First-principles data

Task: estimate the r2SCAN+rVV10 result for La5Se7 (C2/m).
Answer: energy above hull 35 meV/atom, cohesive energy 5.65 eV/atom, states at Fermi level 0.16 per eV per atom, unenhanced Sommerfeld coefficient 4.4 mJ/(mol K²) and density 5.76 g/cm³

Task: estimate the DFT-r2SCAN result for Sr2Pd4Sn3Bi (P-4m2).
Answer: energy above hull 26 meV/atom, cohesive energy 3.91 eV/atom, states at Fermi level 0.48 per eV per atom, unenhanced Sommerfeld coefficient 11.2 mJ/(mol K²), density 8.08 g/cm³ and formation energy with spin-orbit coupling -0.695 eV/atom

Task: estimate the DFT-r2SCAN result for Ni9Ge4B2 (I-42m).
Answer: energy above hull 11 meV/atom, cohesive energy 4.93 eV/atom, states at Fermi level 0.37 per eV per atom, unenhanced Sommerfeld coefficient 13.2 mJ/(mol K²) and density 8.56 g/cm³

Q: What does DFT-r2SCAN give for Ta2W5Mo (Pbam)?
A: The energy above hull is 13 meV/atom, the cohesive energy is 7.77 eV/atom, the states at Fermi level is 0.36 per eV per atom, the unenhanced Sommerfeld coefficient is 6.80 mJ/(mol K²), the density is 17.55 g/cm³ and the formation energy with spin-orbit coupling is -0.099 eV/atom.

Q: What does DFT-r2SCAN give for Sc2PdAl3 (P63/mmc)?
A: The energy above hull is 0.0 meV/atom, the cohesive energy is 4.56 eV/atom, the states at Fermi level is 0.61 per eV per atom, the unenhanced Sommerfeld coefficient is 8.64 mJ/(mol K²) and the density is 4.40 g/cm³.

Task: estimate the DFT-r2SCAN result for YZr3 (P63/mmc).
Answer: energy above hull 77 meV/atom, cohesive energy 5.22 eV/atom, states at Fermi level 0.68 per eV per atom, unenhanced Sommerfeld coefficient 6.44 mJ/(mol K²) and density 5.94 g/cm³

Task: estimate the DFT-r2SCAN result for La6Mg23Ru (Fm-3m).
Answer: energy above hull 0.0 meV/atom, cohesive energy 2.45 eV/atom, states at Fermi level 0.66 per eV per atom, unenhanced Sommerfeld coefficient 46.5 mJ/(mol K²) and density 3.16 g/cm³

Q: What does DFT-r2SCAN give for La2Cu4AlSn3 (P-4m2)?
A: The energy above hull is 13 meV/atom, the cohesive energy is 4.19 eV/atom, the states at Fermi level is 0.39 per eV per atom, the unenhanced Sommerfeld coefficient is 9.2 mJ/(mol K²), the density is 7.36 g/cm³ and the formation energy with spin-orbit coupling is -0.506 eV/atom.